First-principles data

GGA-PBEsol run on Ga6NP4As [P3m1] finished: C44 = 45.16 GPa, Voigt-Reuss-Hill Poisson ratio ν_VRH = 0.271, Vickers hardness (empirical model) = 7.115 GPa, longitudinal wave velocity of the polycrystalline aggregate = 5.716 km s⁻¹, polycrystalline transverse sound velocity = 3.204 km s⁻¹, Debye temperature from elastic constants = 397.7 K
PET-OMAD-S (machine-learned potential) run on titanium niobium carbide (Ti₅NbC₃) [P31m] finished: C44 = 34.78 GPa, Voigt-Reuss-Hill Poisson ratio ν_VRH = 0.294, longitudinal wave velocity of the polycrystalline aggregate = 6.709 km s⁻¹, polycrystalline transverse sound velocity = 3.623 km s⁻¹, Debye temperature from elastic constants = 510.9 K
HSE06 hybrid DFT run on HfCdMg₂ intermetallic [P4/mmm] finished: C44 = 54.28 GPa
PET-OMAD-S (machine-learned potential) run on Sc₃MoRu₂ intermetallic [P4/mmm] finished: C44 = 45.70 GPa, Voigt-Reuss-Hill Poisson ratio ν_VRH = 0.354, longitudinal wave velocity of the polycrystalline aggregate = 5.068 km s⁻¹, polycrystalline transverse sound velocity = 2.410 km s⁻¹, Debye temperature from elastic constants = 316.9 K
PET-MAD-S 1.6 (machine-learned potential) run on CaIr₂Sn₂ intermetallic [P4/nmm] finished: C44 = 18.40 GPa, Voigt-Reuss-Hill Poisson ratio ν_VRH = 0.398, longitudinal wave velocity of the polycrystalline aggregate = 3.846 km s⁻¹, polycrystalline transverse sound velocity = 1.582 km s⁻¹, Debye temperature from elastic constants = 192.0 K
GGA-PBEsol run on tetragonal PdO [P42/mmc] finished: C44 = 26.57 GPa, Voigt-Reuss-Hill Poisson ratio ν_VRH = 0.411, longitudinal wave velocity of the polycrystalline aggregate = 5.271 km s⁻¹, polycrystalline transverse sound velocity = 2.051 km s⁻¹, Debye temperature from elastic constants = 299.1 K
PET-OMat-S (machine-learned potential) run on Hf₃NbC₂N₂ [R3̄m] finished: C44 = 174.7 GPa, Voigt-Reuss-Hill Poisson ratio ν_VRH = 0.251, longitudinal wave velocity of the polycrystalline aggregate = 6.204 km s⁻¹, polycrystalline transverse sound velocity = 3.579 km s⁻¹, Debye temperature from elastic constants = 519.2 K
PET-OMAD-S (machine-learned potential) run on alpha-Ti finished: C44 = 41.94 GPa, Voigt-Reuss-Hill Poisson ratio ν_VRH = 0.309, longitudinal wave velocity of the polycrystalline aggregate = 6.020 km s⁻¹, polycrystalline transverse sound velocity = 3.167 km s⁻¹, Debye temperature from elastic constants = 412.5 K; vs observed: C44 = 46.7 GPa (hcp), Poisson's ratio = 0.345 (polycrystal), longitudinal speed of sound = 6070 m/s (298 K), transverse speed of sound = 3182 m/s, or 3.182 km/s (293 K), Debye temperature = 420 K (low-temperature value)
DFT-LDA run on HfAgZn₂ intermetallic [Fm3̄m] finished: C44 = 77.57 GPa, Voigt-Reuss-Hill Poisson ratio ν_VRH = 0.357, longitudinal wave velocity of the polycrystalline aggregate = 4.110 km s⁻¹, polycrystalline transverse sound velocity = 1.940 km s⁻¹, Debye temperature from elastic constants = 262.4 K
SevenNet-l3i5+D3(BJ) (machine-learned potential) run on Sb₈S₉ [R3̄m] finished: C44 = 32.29 GPa, Voigt-Reuss-Hill Poisson ratio ν_VRH = 0.325
PET-MAD-S 1.6 (machine-learned potential) run on Sc2P [P4/nmm] finished: C44 = 71.02 GPa, Voigt-Reuss-Hill Poisson ratio ν_VRH = 0.222, longitudinal wave velocity of the polycrystalline aggregate = 7.170 km s⁻¹, polycrystalline transverse sound velocity = 4.286 km s⁻¹, Debye temperature from elastic constants = 535.7 K
PET-MAD-S 1.6 (machine-learned potential) run on Ti₄InGeN₂ [P6̄m2] finished: C44 = 114.7 GPa, Voigt-Reuss-Hill Poisson ratio ν_VRH = 0.232, longitudinal wave velocity of the polycrystalline aggregate = 6.583 km s⁻¹, polycrystalline transverse sound velocity = 3.888 km s⁻¹, Debye temperature from elastic constants = 537.5 K
r2SCAN meta-GGA run on ordered Mg₀.₂₅Cd₀.₅Hg₀.₂₅Se [I4̄2m] finished: C44 = 22.81 GPa, Voigt-Reuss-Hill Poisson ratio ν_VRH = 0.362, longitudinal wave velocity of the polycrystalline aggregate = 3.572 km s⁻¹, polycrystalline transverse sound velocity = 1.661 km s⁻¹, Debye temperature from elastic constants = 182.6 K
PET-MAD-S 1.6 (machine-learned potential) run on Hf₂V₂C₃N [R3̄m] finished: C44 = 192.6 GPa, Voigt-Reuss-Hill Poisson ratio ν_VRH = 0.196, longitudinal wave velocity of the polycrystalline aggregate = 6.862 km s⁻¹, polycrystalline transverse sound velocity = 4.220 km s⁻¹, Debye temperature from elastic constants = 632.3 K
MACE-MPA-0 (machine-learned potential) run on ordered LiBa₀.₅Ca₀.₅P [P3̄m1] finished: C44 = 33.34 GPa, Voigt-Reuss-Hill Poisson ratio ν_VRH = 0.243, longitudinal wave velocity of the polycrystalline aggregate = 5.249 km s⁻¹, polycrystalline transverse sound velocity = 3.056 km s⁻¹, Debye temperature from elastic constants = 359.7 K
MACE-MPA-0 (machine-learned potential) run on ordered Hf₀.₅Zr₀.₅Zn₆In [I4/mmm], lattice fixed to that of HfZrPd₁₂In₂ finished: C44 = 5.34 GPa, Voigt-Reuss-Hill Poisson ratio ν_VRH = 0.408
SevenNet-0 (machine-learned potential) run on Co2AlGe [P4/mmm] finished: C44 = 69.84 GPa, Voigt-Reuss-Hill Poisson ratio ν_VRH = 0.378, longitudinal wave velocity of the polycrystalline aggregate = 5.820 km s⁻¹, polycrystalline transverse sound velocity = 2.577 km s⁻¹, Debye temperature from elastic constants = 379.4 K
SevenNet-l3i5 (machine-learned potential) run on LaAu₄ZnIn intermetallic [I4̄m2] finished: C44 = 11.47 GPa, Voigt-Reuss-Hill Poisson ratio ν_VRH = 0.427, longitudinal wave velocity of the polycrystalline aggregate = 3.008 km s⁻¹, polycrystalline transverse sound velocity = 1.075 km s⁻¹, Debye temperature from elastic constants = 132.5 K
MACE-MPA-0 (machine-learned potential) run on IrPd₃Zn₄ intermetallic [P4/mmm] finished: C44 = 84.81 GPa, Voigt-Reuss-Hill Poisson ratio ν_VRH = 0.366, longitudinal wave velocity of the polycrystalline aggregate = 4.215 km s⁻¹, polycrystalline transverse sound velocity = 1.938 km s⁻¹, Debye temperature from elastic constants = 267.9 K
MACE-MPA-0 (machine-learned potential) run on HgCd3S3Te [P3m1], on the lattice of HgMg3S3Te finished: C44 = 7.20 GPa, Voigt-Reuss-Hill Poisson ratio ν_VRH = 0.437, longitudinal wave velocity of the polycrystalline aggregate = 3.470 km s⁻¹, polycrystalline transverse sound velocity = 1.164 km s⁻¹, Debye temperature from elastic constants = 131.5 K
PET-OMat-S (machine-learned potential) run on Mg2Mn5STe6 [R3m] (remark: not the ground state) finished: C44 = 9.49 GPa, Voigt-Reuss-Hill Poisson ratio ν_VRH = 0.364, longitudinal wave velocity of the polycrystalline aggregate = 3.521 km s⁻¹, polycrystalline transverse sound velocity = 1.629 km s⁻¹, Debye temperature from elastic constants = 173.4 K
MACE-MPA-0 (machine-learned potential) run on Cr₄CN [I4̄m2] finished: C44 = 70.55 GPa, Voigt-Reuss-Hill Poisson ratio ν_VRH = 0.313, longitudinal wave velocity of the polycrystalline aggregate = 7.174 km s⁻¹, polycrystalline transverse sound velocity = 3.743 km s⁻¹, Debye temperature from elastic constants = 584.3 K
MEAM (force field) run on MnFe₂Ni₂ intermetallic [P4/mmm] (remark: doubtful: it relaxed to a cell whose proportions differ from the given one's by over 8%) finished: C44 = 70.85 GPa, Voigt-Reuss-Hill Poisson ratio ν_VRH = 0.342, longitudinal wave velocity of the polycrystalline aggregate = 5.537 km s⁻¹, polycrystalline transverse sound velocity = 2.717 km s⁻¹, Debye temperature from elastic constants = 400.6 K
MACE-MPA-0 (machine-learned potential) run on TaCu2Al [P4mm] finished: C44 = 109.3 GPa, Voigt-Reuss-Hill Poisson ratio ν_VRH = 0.319, longitudinal wave velocity of the polycrystalline aggregate = 4.856 km s⁻¹, polycrystalline transverse sound velocity = 2.506 km s⁻¹, Debye temperature from elastic constants = 346.1 K
DFT-LDA run on ZrRuTe [F-43m] finished: C44 = 66.22 GPa, Voigt-Reuss-Hill Poisson ratio ν_VRH = 0.318, longitudinal wave velocity of the polycrystalline aggregate = 5.376 km s⁻¹, polycrystalline transverse sound velocity = 2.778 km s⁻¹, Debye temperature from elastic constants = 341.0 K
PET-OMat-S (machine-learned potential) run on LaAl4AgS8 [R3m] finished: C44 = 20.23 GPa, Voigt-Reuss-Hill Poisson ratio ν_VRH = 0.295, longitudinal wave velocity of the polycrystalline aggregate = 5.569 km s⁻¹, polycrystalline transverse sound velocity = 3.001 km s⁻¹, Debye temperature from elastic constants = 363.0 K
PET-OMAD-S (machine-learned potential) run on ZrGaSn₂ intermetallic [I4/mmm] finished: C44 = 18.84 GPa, Voigt-Reuss-Hill Poisson ratio ν_VRH = 0.351, longitudinal wave velocity of the polycrystalline aggregate = 3.978 km s⁻¹, polycrystalline transverse sound velocity = 1.908 km s⁻¹, Debye temperature from elastic constants = 232.3 K
PET-OMAD-S (machine-learned potential) run on Cd₇STe₆ [R3m] finished: C44 = 12.10 GPa, Voigt-Reuss-Hill Poisson ratio ν_VRH = 0.348, longitudinal wave velocity of the polycrystalline aggregate = 3.234 km s⁻¹, polycrystalline transverse sound velocity = 1.560 km s⁻¹, Debye temperature from elastic constants = 163.1 K
PET-OMAD-S (machine-learned potential) run on ordered In₀.₂Al₀.₈As₀.₂Sb₀.₈ [R3m] finished: C44 = 24.40 GPa, Voigt-Reuss-Hill Poisson ratio ν_VRH = 0.265, Vickers hardness (empirical model) = 4.185 GPa, longitudinal wave velocity of the polycrystalline aggregate = 4.386 km s⁻¹, polycrystalline transverse sound velocity = 2.480 km s⁻¹, Debye temperature from elastic constants = 267.5 K
MACE-MPA-0 (machine-learned potential) run on HfSeH₂ [R3m] finished: C44 = 67.23 GPa, Voigt-Reuss-Hill Poisson ratio ν_VRH = 0.153, longitudinal wave velocity of the polycrystalline aggregate = 4.487 km s⁻¹, polycrystalline transverse sound velocity = 2.872 km s⁻¹, Debye temperature from elastic constants = 411.7 K
PET-OMat-S (machine-learned potential) run on WPt₂Cd intermetallic [P4/mmm] finished: C44 = 54.79 GPa, highest Gamma-point phonon wavenumber of the calculated cell = 184.3 1/cm, Voigt-Reuss-Hill Poisson ratio ν_VRH = 0.341, longitudinal wave velocity of the polycrystalline aggregate = 3.890 km s⁻¹, polycrystalline transverse sound velocity = 1.912 km s⁻¹, Debye temperature from elastic constants = 250.5 K
PET-OMat-S (machine-learned potential) run on SrRhNiGa2 [I-4m2] finished: C44 = 41.74 GPa, Voigt-Reuss-Hill Poisson ratio ν_VRH = 0.296, longitudinal wave velocity of the polycrystalline aggregate = 4.082 km s⁻¹, polycrystalline transverse sound velocity = 2.196 km s⁻¹, Debye temperature from elastic constants = 273.2 K